{"formula": "In13Si20Te67 glass (at.%)", "xc": "r2SCAN+rVV10", "remark": "a learned potential made the glass", "mean Z*_In [e]": 2.60, "mean Z*_Si [e]": 1.74, "mean Z*_Te [e]": -1.05}
{"formula": "MgGaN", "sg": "P4/nmm", "xc": "r²SCAN", "F_vib(50 K) [meV/atom]": 57, "F_vib(100 K) [meV/atom]": 55, "F_vib(200 K) [meV/atom]": 45, "F_vib(298 K) [meV/atom]": 26, "F_vib(600 K) [meV/atom]": -70, "F_vib(1000 K) [meV/atom]": -253}
{"formula": "V4O5F7", "sg": "P1, #1", "xc": "r2SCAN+U shifted to the HSE06 gap", "refractive index n (λ → ∞)": 1.99, "electronic dielectric constant": 3.94, "589 nm refractive index": 2.09, "long-wavelength birefringence": 0.280, "589 nm birefringence": 0.316, "direct absorption edge (α = 1 μm⁻¹) [eV]": 2.82}
{"formula": "Au2GaGe", "sg": "R3m, #160", "xc": "r²SCAN", "Ge 4s electron count per atom (filled states)": 1.7, "normalized first moment of the occupied Ge 4s projected density of states about EF [eV]": -8.21, "Ge 4p electron count per atom (filled states)": 2.7, "normalized first moment of the occupied Ge 4p projected density of states about EF [eV]": -3.56}
{"formula": "Cs3Zr2I9", "sg": "P63/mmc", "xc": "r2SCAN+rVV10", "Pugh's ductility index (B/G)": 2.05, "longitudinal speed of sound [km/s]": 2.20, "transverse sound velocity [km/s]": 1.19, "Debye velocity [km/s]": 1.33, "TD [K]": 114, "minimum lattice thermal conductivity [W m⁻¹ K⁻¹]": 0.21}
{"formula": "YRuGe2", "sg": "P21/m, #11", "xc": "r²SCAN", "ΔEf [eV atom⁻¹]": -0.67}
{"formula": "Au3AgZn4", "sg": "R-3m, #166", "case": "[0001]–[11-20] shear strain: +3.38%", "xc": "PET-OMat-S (machine-learned potential)", "ΔE vs. the undeformed cell [meV/atom]": 0.945, "shear stress component [GPa]": 0.545}
{"formula": "C14H10O2N2Cl2", "sg": "P-1, #2", "xc": "r2SCAN+rVV10", "N 2p electron count per atom (filled states)": 3.6, "barycentre of the filled part of the N 2p band referenced to the valence band edge Ev [eV]": -6.56, "Cl 3p electron count per atom (filled states)": 5.1, "barycentre of the filled part of the Cl 3p band referenced to the valence band edge Ev [eV]": -3.20}
{"formula": "Li2MgPuS4", "sg": "P2/m, #10", "xc": "HSE06", "calculated Eg^dir [eV]": 1.88}
{"formula": "CaFe2AsN", "sg": "Cmcm, #63", "xc": "r²SCAN", "quadrupole asymmetry parameter for arsenic": 0.98, "As NQCC (absolute value) [MHz]": 18.9, "highest As NQR frequency [MHz]": 10.9, "principal component of the electric field gradient at the nitrogen site [×10²¹ V/m²]": -1.55}
{"formula": "sillimanite (Al2SiO5)", "sg": "Pnma, #62", "case": "Ti substituting for Al, crystallographic site 4c, frac. coords. [0.15, 0.25, 0.36]", "xc": "r2SCAN with HSE06 band edges", "photoluminescence linewidth at 300 K for recombination of a valence-band hole with the defect in charge state 0 [eV]": 0.87}
{"formula": "Tl4Sm3ErS8", "sg": "R-3m", "xc": "r2SCAN+rVV10", "cell volume per atom [Å^3/atom]": 26.4}
{"formula": "La3Au4Sn2", "sg": "C2/m, #12", "xc": "r²SCAN", "La 5d PDOS at EF (states/eV/La atom)": 0.37, "La 4f PDOS at EF (states/eV/La atom)": 0.065, "Au 5d PDOS at EF (states/eV/Au atom)": 0.043, "Sn 5s PDOS at EF (states/eV/Sn atom)": 0.010, "Sn 5p PDOS at EF (states/eV/Sn atom)": 0.27}
{"formula": "La2B3C2", "sg": "Cmmm", "xc": "r²SCAN", "plasma frequency [eV]": 4.26, "root-mean-square Fermi velocity [×10⁵ m/s]": 5.30, "ρλ [×10⁻¹⁶ Ω m²]": 15.1, "ωp,min [eV]": 3.71, "maximum plasma frequency [eV]": 5.17, "ρ0λ along the best axis [×10⁻¹⁶ Ω m²]": 10.6}
{"formula": "LiCuPuSe3", "sg": "Cmcm", "xc": "r²SCAN", "barycentre of the filled part of the Se 4p band referenced to the valence band edge Ev [eV]": -2.55}
{"formula": "ordered K0.5Na0.5Mg0.25Zn0.75P", "sg": "Fmm2, #42", "case": "+2% [100] uniaxial strain", "xc": "DD-RSH-CAM", "calculated band gap [eV]": 1.79}
{"formula": "Sc5AgAu4", "sg": "P4/mmm, #123", "xc": "r²SCAN", "ρ × λ (worst axis) [×10⁻¹⁶ Ω m²]": 13.6}
{"formula": "ordered CaGa1.5Al2.5", "sg": "P-4m2, #115", "xc": "r²SCAN", "unscreened Drude plasma energy [eV]": 4.62, "minimum Drude plasma frequency over polarization directions [eV]": 2.61, "lowest plasmon excitation energy [eV]": 13.55, "total solar absorptance of an opaque surface [%]": 39, "visible light transmittance of a 10 nm film [%]": 13, "width of the hyperbolic frequency range [eV]": 0.24}
{"formula": "Ho2MgSe4", "sg": "Fd-3m, #227", "xc": "r2SCAN+rVV10", "energy offset between the first and second valence bands [eV]": 0.00}
{"formula": "NdSc(PO4)2", "sg": "I-4m2, #119", "xc": "r²SCAN", "a-axis lattice thermal conductivity at 300 K (r2SCAN, phonon BTE) [W m⁻¹ K⁻¹]": 3.88, "κL along b at 300 K (r2SCAN, phonon BTE) [W m⁻¹ K⁻¹]": 3.88, "κph ∥ c (300 K, BTE, r2SCAN) [W m⁻¹ K⁻¹]": 4.13, "Λ50 at 300 K (phonon BTE, r2SCAN) [nm]": 14.2, "r2SCAN-BTE orientationally averaged lattice thermal conductivity at 300 K in the isotopically pure limit [W m⁻¹ K⁻¹]": 3.98, "four-phonon scattering fraction for heat-carrying modes at 300 K from the Boltzmann transport equation with r2SCAN [%]": 9.0}
{"formula": "GaGeSbSe", "sg": "P3m1, #156", "xc": "r2SCAN+rVV10", "effective mass of electrons [m₀]": 0.18}
{"formula": "Pm-3m ScPt3(100) on an I4/mmm Ca4As2O(001) substrate", "xc": "r2SCAN+rVV10", "minimum atom–atom distance between film and substrate [angstrom]": 2.53, "dipole-induced potential shift at the interface [eV]": 2.62}
{"formula": "FePd6Te", "sg": "P4/mmm, #123", "xc": "r²SCAN", "plasma frequency [eV]": 3.35, "root-mean-square Fermi velocity [×10⁵ m/s]": 2.80, "ρλ [×10⁻¹⁶ Ω m²]": 14.8, "ωp,min [eV]": 3.02, "maximum plasma frequency [eV]": 3.51, "ρ0λ along the best axis [×10⁻¹⁶ Ω m²]": 13.6}
{"formula": "TaHS2", "sg": "P3m1", "xc": "r2SCAN+rVV10", "sliding barrier ΔE_slide [meV Å⁻²]": 2.49, "interlayer sliding barrier (at the harder gap if there are two) [meV Å⁻²]": 2.49}